DFT results

Task: estimate the r2SCAN result for Al3Ag (#2).
Answer: width of the hyperbolic region 0.00 eV and mean imaginary part of the interband dielectric function from 800 to 2500 nm 67

Task: estimate the r2SCAN+rVV10 result for Tl4RbCl5 (#71).
Answer: formation enthalpy -1.40 eV/atom

Q: What does GW (G0W0@r2SCAN) give for BeCdTe2 (#122) (start: r²SCAN)?
A: The theoretical energy gap is 3.00 eV.

Task: estimate the r2SCAN+rVV10 result for the neutral point defect V_Ge in GeAs4Te7 (#164) (Ge-rich conditions).
Answer: ΔE_f -0.12 eV

Q: What does r2SCAN give for ZnMg2O3 (#71)?
A: The E_ST (hole) is 0.42 eV and the hole polaron level above the VBM is 1.13 eV.

Task: estimate the HSE06 result for Tl2CS3 (C2/c).
Answer: theoretical smallest direct gap 2.42 eV, theoretical band gap including spin-orbit coupling 2.07 eV and theoretical E_g^dir (with SOC) 2.37 eV

Task: estimate the r2SCAN result for a dilute P solute in anti-CdI2-type Ta2C (remark: it replaces C).
Answer: solution energy referenced to the solute chemical potential at saturation 2.37 eV and volume change 8.8 Å³ per solute atom

Q: What does r2SCAN give for Si2C (#141)?
A: The volume per atom is 13.1 Å3/atom.

Task: estimate the HSE06 result for LiGeNO (#59) (lattice fixed to that of LiSnNO).
Answer: theoretical smallest valence-to-conduction band gap at the same k-point 1.863 eV

Q: What does r2SCAN give for AlSrSiH (#156) (calculated at 300 K)?
A: The wavenumber below which modes carry 50% of the heat in a polycrystal with 100 nm grains is 97 1/cm and the wavenumber below which modes carry 90% of the heat in a polycrystal with 100 nm grains is 296 1/cm.

Task: estimate the r2SCAN result for amorphous Si0.5Sr0.3Ti0.2O1.7 (remark: a learned potential made the glass).
Answer: static dielectric constant 8.680

Task: estimate the r2SCAN+rVV10 result for C2H2F5N3S (#14).
Answer: convex hull distance ΔE_hull 364 meV atom⁻¹, cohesive energy (E_coh) 3.99 eV/atom and D_calc 2.28 g/cc